tetragonal HfCoBC [P4/nmm, #129]
functional: r2SCAN
shear modulus of elasticity: 137 GPa
Young's modulus: 348 GPa
ν: 0.27
crystal density: 10.5 g/cm³
bulk modulus: 252 GPa
universal anisotropic index: 0.24

tetragonal BaPdAl [P4/nmm, #129]
functional: r²SCAN+rVV10
shear modulus of elasticity: 11.1 GPa
Young's modulus: 27.8 GPa
ν: 0.25
crystal density: 5.49 g/cm³
bulk modulus: 12.8 GPa
universal anisotropic index: 2.7

hexagonal Y₆MnAs₂ [P6̄2m, #189]
functional: r²SCAN+rVV10
shear modulus of elasticity: 40.7 GPa
Young's modulus: 101 GPa
ν: 0.24
crystal density: 5.34 g/cm³
bulk modulus: 62.8 GPa
universal anisotropic index: 0.22

trigonal La₄Ag₃Au₂ [P3̄m1, #164]
functional: r2SCAN
shear modulus of elasticity: 17.5 GPa
Young's modulus: 47.9 GPa
ν: 0.37
crystal density: 9.09 g/cm³
bulk modulus: 58.0 GPa
universal anisotropic index: 0.31

triclinic Na₂NiScO₄ [P1̄, #2]
functional: r2SCAN
shear modulus of elasticity: 78 GPa
Young's modulus: 191 GPa

cubic Mn₂Ga₃ [P4₁32, #213]
functional: r2SCAN
shear modulus of elasticity: 44 GPa
Young's modulus: 108 GPa

orthorhombic barium indium oxide
functional: r2SCAN
shear modulus of elasticity: 42.0 GPa
Young's modulus: 111 GPa
ν: 0.32
crystal density: 6.33 g/cm³
bulk modulus: 103 GPa
universal anisotropic index: 0.17

tetragonal Hf₂Pd₂Ag₂InAl [P4̄m2, #115]
functional: r2SCAN
shear modulus of elasticity: 33.8 GPa
Young's modulus: 94.1 GPa
ν: 0.39
crystal density: 11 g/cm³
bulk modulus: 145 GPa
universal anisotropic index: 5.9

orthorhombic LaNiCu₂Ga [Imm2, #44]
functional: r2SCAN
shear modulus of elasticity: 17.4 GPa
Young's modulus: 49.3 GPa
ν: 0.42
crystal density: 7.64 g/cm³
bulk modulus: 97.8 GPa
universal anisotropic index: 8.6

orthorhombic Fe₂Pd₆Ga [Fmmm, #69]
functional: r2SCAN
shear modulus of elasticity: 42.9 GPa
Young's modulus: 119 GPa
ν: 0.38
crystal density: 10.5 g/cm³
bulk modulus: 170 GPa
universal anisotropic index: 4.4

Ti3Zn2O [P4132]
functional: r2SCAN
shear modulus of elasticity: 102 GPa
Young's modulus: 249 GPa
ν: 0.22
crystal density: 6.11 g/cm³
bulk modulus: 150 GPa
universal anisotropic index: 0.01

PdSnF6 [R-3]
functional: r2SCAN
shear modulus of elasticity: 20.4 GPa
Young's modulus: 48.6 GPa
ν: 0.19
crystal density: 4.99 g/cm³
bulk modulus: 23.6 GPa
universal anisotropic index: 4.8

orthorhombic CsCuO [Cmcm, #63]
functional: r2SCAN
shear modulus of elasticity: 7 GPa
Young's modulus: 20 GPa

tetragonal tribarium silicate [I4/mcm, #140]
functional: r2SCAN
shear modulus of elasticity: 40 GPa
Young's modulus: 103 GPa

Ca12Cu6Al [Im-3]
functional: r2SCAN
shear modulus of elasticity: 12.9 GPa
Young's modulus: 33.7 GPa
ν: 0.30
crystal density: 2.75 g/cm³
bulk modulus: 28.5 GPa
universal anisotropic index: 0.03

monoclinic Zn₁₅Ni₁₃Mn₂O₃₀(OH)₂ [Cm, #8]
functional: r²SCAN+U
shear modulus of elasticity: 76 GPa
Young's modulus: 201 GPa

monoclinic Sr₂CoRuO₆ [C2/m, #12]
functional: r²SCAN+U
shear modulus of elasticity: 76.0 GPa
Young's modulus: 197 GPa
ν: 0.30
crystal density: 5.98 g/cm³
bulk modulus: 162 GPa
universal anisotropic index: 0.29

hexagonal Sc₄C₂BiAs [P6̄m2, #187]
functional: r2SCAN
shear modulus of elasticity: 48.5 GPa
Young's modulus: 125 GPa
ν: 0.29
crystal density: 5.73 g/cm³
bulk modulus: 101 GPa
universal anisotropic index: 0.40

CoMnO3(OH) [Pc]
functional: r²SCAN+rVV10
shear modulus of elasticity: 148 GPa
Young's modulus: 362 GPa

hexagonal La₃BiN [P6₃/mmc, #194]
functional: r²SCAN+rVV10
shear modulus of elasticity: 28.5 GPa
Young's modulus: 73.6 GPa
ν: 0.29
crystal density: 8.02 g/cm³
bulk modulus: 58.9 GPa
universal anisotropic index: 0.28

ZrTe4 [P4/mcc]
functional: r²SCAN+rVV10
shear modulus of elasticity: 25 GPa
Young's modulus: 58 GPa

tetragonal LiGaPo₂ [I4̄2d, #122]
functional: r²SCAN+rVV10
shear modulus of elasticity: 11 GPa
Young's modulus: 28 GPa

hexagonal Au₂Ga₂Sb [P6₃/mmc, #194]
functional: r2SCAN
shear modulus of elasticity: 18.4 GPa
Young's modulus: 51.6 GPa
ν: 0.40
crystal density: 10.4 g/cm³
bulk modulus: 87.7 GPa
universal anisotropic index: 1.1

LuTiSi [P4/nmm]
functional: PBEsol
shear modulus of elasticity: 55 GPa
Young's modulus: 140 GPa

rhombohedral TiGeO₃ [R3̄, #148]
functional: r²SCAN+U+rVV10
shear modulus of elasticity: 29.1 GPa
Young's modulus: 72.9 GPa
ν: 0.25
crystal density: 4.05 g/cm³
bulk modulus: 27.3 GPa
universal anisotropic index: 11

tetragonal LaYCu₂O₂Se₂ [P4mm, #99]
functional: r2SCAN
shear modulus of elasticity: 32.4 GPa
Young's modulus: 86.4 GPa
ν: 0.33
crystal density: 6.55 g/cm³
bulk modulus: 83.9 GPa
universal anisotropic index: 1.4

orthorhombic CuCoGeO₄ [Imma, #74]
functional: r²SCAN+U+rVV10
shear modulus of elasticity: 70 GPa
Young's modulus: 186 GPa

tetragonal BaCa₂Ti₂O₇ [I4/mmm, #139]
functional: r2SCAN
shear modulus of elasticity: 96 GPa
Young's modulus: 239 GPa

tetragonal MnFeAl₄ [P4/mmm, #123]
functional: r2SCAN
shear modulus of elasticity: 90 GPa
Young's modulus: 215 GPa

monoclinic Ni₂O(SO₄) [C2/m, #12]
functional: r2SCAN
shear modulus of elasticity: 35.9 GPa
Young's modulus: 93.4 GPa

rhombohedral Y₅BiSb₄ [R3̄m, #166]
functional: r²SCAN+rVV10
shear modulus of elasticity: 40.0 GPa
Young's modulus: 99.6 GPa
ν: 0.24
crystal density: 6.34 g/cm³
bulk modulus: 64.7 GPa
universal anisotropic index: 1.1

Ca3Cd2As2S2 [R-3m]
functional: r²SCAN+rVV10
shear modulus of elasticity: 37 GPa
Young's modulus: 92 GPa